First-principles data

[PET-MAD-S 1.6 (machine-learned potential)] Ge3Bi6SbAs2 (C2/m): lowest optical phonon frequency at Γ (imaginary shown as negative) = -112.7 1/cm
[r²SCAN] Cr4Al13Ge4 (F-43m): C11 = 219 GPa, C12 = 48.2 GPa, C44 = 62.2 GPa